Calculated properties

Within r2SCAN, the sodium silver palladium chloride Na2AgPdCl6 (space group P1, #1) is found to have an electron mass (at 20° from [1−11]) of 0.95 m_e, an electron mass (at 15° from the normal to the bc plane) of 2.0 m_e and an electron mass (at 3° from b) of 3.0 m_e.
Within r2SCAN's bands fitted to HSE06's (with spin-orbit coupling), the silver zinc gallium telluride AgZnGaTe3 (space group Cm, #8) is found to have a band gap of the bands used, in HSE06 with spin-orbit coupling of 0.83 eV.
intermetallic Ca3PtZn3 (space group C2/m, #12) was studied in r2SCAN, where its permittivity at 633 nm (ε1) equals -7.9 and its permittivity at 633 nm (ε2) equals 11.
Within r2SCAN, the barium silver uranium oxide Ba2AgUO6 (space group C2/m, #12) is found to have an electrons per atom (filled shells, U 5f) of 2.5, a band centre from the valence band top (filled shells, U 5f) of -2.57 eV, an electrons per atom (filled shells, O 2p) of 4.9 and a band centre from the valence band top (filled shells, O 2p) of -2.75 eV.
LiNaSiF6 (space group P312, #149) (at 300 K) was studied in r2SCAN, where its frequency below which heat is carried (50%) equals 68 cm-1 and its frequency below which heat is carried (90%) equals 148 cm-1.
Within r2SCAN+rVV10, La6Ge2NS (space group P21/c) is found to have an electrons per atom (filled shells, La 5d) of 1.9, a band centre from the Fermi level (filled shells, La 5d) of -1.95 eV, an electrons per atom (filled shells, La 4f) of 0.2, a band centre from the Fermi level (filled shells, La 4f) of -1.75 eV, an electrons per atom (filled shells, Ge 4s) of 1.4 and a band centre from the Fermi level (filled shells, Ge 4s) of -7.86 eV.
the sodium uranium molybdenum oxide Na4UMo4O16 (space group I4_1/a, #88) was studied in r2SCAN+U, where its bulk modulus equals 47 GPa.
Within r2SCAN with spin–orbit coupling, conduction-band electrons in AuAsS (space group Pca2_1, #29) (remark: The undoped crystal's own electrons and holes change the coefficient by 10 μV/K or more up to 10¹⁸ per cm³ at 600 K and up to 10¹⁹ at 900 K, and the second set's often at heavier doping and lower temperature too. Those values hang on the gap, and on giving electrons and holes the same relaxation time. r2SCAN usually makes a gap too narrow. HSE06 gives these bands a gap of 0.84 eV) is found to have a highest power factor over relaxation time (with a coefficient of at least 100 microvolt per K, 300 K) of 5.3 ×10¹⁰ W/(m K² s) and a highest power factor over relaxation time (with a coefficient of at least 100 microvolt per K, 600 K) of 20 ×10¹⁰ W/(m K² s).